Formula, Symmetry, Method, Result
ZnPt3, "I4/mmm, No. 139", r2SCAN+SOC, unit cell volume 119.0 Å³; number of atoms in the cell 8
Sm7VO4Se8, Pbam, DFT-r2SCAN, unit-cell volume (40 atoms) 882.0 Å³